We ran HSE06 on AlK₂F₅ [P4/mmm] and found that its theoretical E_gap is 8.66 eV. When Ta3MoSe2S6 [Imm2] is calculated with r2SCAN+rVV10, the formation enthalpy is -1.10 eV atom⁻¹.